DFT results

Ta2Ni3Zn [P63/mmc] / DFT-PBEsol / ΔHf -0.2 eV per atom
BaCoTe3 [Pnma] / DFT-r2SCAN / ΔHf -0.8 eV per atom
TbOsB4 [Pbam] / DFT-r2SCAN / ΔHf -0.6 eV per atom
Ni3Cr2O8 [C2221] / r2SCAN+U / ΔHf -1.5 eV per atom
AgPd(BF4)2 [C2/m] / DFT-r2SCAN / ΔHf -2.4 eV per atom
Cu2HOCl [P4mm] / MS1 (remark: doubtful: it includes the strain energy of another functional's geometry) / ΔHf -0.3 eV per atom
Au8(AsO4)7(PO4) [C2] / DFT-r2SCAN / ΔHf -0.9 eV per atom
Ir3Ga2Al [P4/mmm] / r2SCAN-L / ΔHf -0.6 eV per atom
hexavanadium tridecaoxide [C2/m] / DFT-PBE / ΔHf -2.4 eV per atom; vs experiment: formation enthalpy = -1062 kcal/mol, or -2.424 eV/atom (298 K)
IrSbXeF12 [Cc] / r2SCAN+rVV10 / ΔHf -1.8 eV per atom
TbCuB5O10 [Ibam] / r2SCAN+U / ΔHf -2.7 eV per atom
Zr5Ge3 [P6_3/mcm] / r2SCAN+D3 / ΔHf -0.9 eV per atom
RbHf9N10 [P-6m2] / DFT-r2SCAN / ΔHf -1.8 eV per atom
VCrZn4 [F-43m] / DFT-r2SCAN / ΔHf -0.1 eV per atom
Fe5Ni2 [I4/mmm] / DFT-r2SCAN / ΔHf 0.0 eV per atom
Sr3AsClBr2 [P4/mmm] / DFT-HSE06 / ΔHf -2.1 eV per atom